Simulation summary

When PdMg2Zn (P4/mmm, no. 123) is calculated with revPBE, the unit cell volume (4 atoms) is 69.12 Å³.
We ran r2SCAN on Ni9Pt2Sb (P4/mmm, no. 123) and found that its unit cell volume (12 atoms) is 145.3 Å³ and its volume per atom is 12.11 Å³.
When Ag3AuCd2O8 (P-1) is calculated with PET-OMAD-S (machine-learned potential), the unit cell volume (14 atoms) is 173.1 Å³.
We ran PET-OMat-S (machine-learned potential) on In4AlN2Sb3 (R3m, no. 160) and found that its unit cell volume (hexagonal axes, 30 atoms) is 780.2 Å³ and its volume per atom is 26.01 Å³.
When ytterbium(II) chloride (Pbca, no. 61) is calculated with vdW-DF2, the unit cell volume (24 atoms) is 648.5 Å³.
We ran LDA on SnPb2SSe2 (P-3m1, no. 164) and found that its unit cell volume (6 atoms) is 160.1 Å³ and its volume per atom is 26.69 Å³.
We ran PET-OMAD-S (machine-learned potential) on sphalerite zinc selenide and found that its unit cell volume (8 atoms) is 179.0 Å³.
When CdZn3O4 (P-43m, no. 215) is calculated with LDA, the unit cell volume is 99.06 Å³, the number of formula units Z is 1 and the volume per atom is 12.38 Å³.
When MgZn3O4 (P-43m, no. 215) is calculated with PBE, the unit cell volume (8 atoms) is 98.20 Å³ and the volume per atom is 12.28 Å³.
When zirconium germanate (Cmmm, no. 65) is calculated with rigid-ion Morse (force field), the unit cell volume (Z = 2) is 132.7 Å³.
We ran r2SCAN on Hf2Ta2C2AsP (R3m, no. 160) and found that its unit cell volume (hexagonal axes) is 347.3 Å³ and its number of atoms in the cell is 24.
When TiAgF6 (P-1, no. 2) is calculated with MACE-MPA-0 (machine-learned potential), the unit cell volume is 130.0 Å³, the number of atoms in the cell is 8 and the volume per atom is 16.24 Å³.
We ran PBEsol on AsTe (Fm-3m, no. 225) and found that its unit cell volume is 203.4 Å³ and its number of formula units Z is 4.
When CsPbH3 (Pm-3m) is calculated with r2SCAN, the unit cell volume (5 atoms) is 99.70 Å³.
When TiNb2V (F-43m, no. 216) is calculated with r2SCAN (remark: doubtful: a missing or small moment may come from starting with too little spin, or none), the unit cell volume (16 atoms) is 265.6 Å³ and the volume per atom is 16.60 Å³.
When TlInCl6 (C2, no. 5) is calculated with rev-vdW-DF2, the unit cell volume is 436.4 Å³ and the number of formula units Z is 2.
We ran r2SCAN on Ga2Al2PSb3 (P1, no. 1) and found that its unit cell volume (8 atoms) is 213.6 Å³ and its volume per atom is 26.70 Å³.
When Nb2S5 (C2/c) is calculated with r2SCAN, the unit cell volume (Z = 4) is 644.7 Å³ and the volume per atom is 23.03 Å³.
We ran WC on PbSn3S4 (Cmmm, no. 65) and found that its unit cell volume is 393.4 Å³ and its number of atoms in the cell is 16.
We ran r2SCAN on Sc2Ag2Zn15 (R-3m, no. 166) and found that its unit cell volume (hexagonal axes) is 871.0 Å³ and its number of atoms in the cell is 57.
When thorium monoxide (Fm-3m, no. 225) is calculated with PBE, the unit cell volume (8 atoms) is 132.5 Å³ and the volume per atom is 16.56 Å³.
We ran r2SCAN+D3(BJ) on α-magnesium antimonide and found that its unit cell volume (5 atoms) is 128.0 Å³.
When MnHfO4 (P2/c, no. 13) is calculated with r2SCAN+U, the unit cell volume is 123.0 Å³ and the number of atoms in the cell is 12.
When ZnSeO3 (Pbca) is calculated with PBE+D3, the unit cell volume (Z = 8) is 543.6 Å³ and the volume per atom is 13.59 Å³.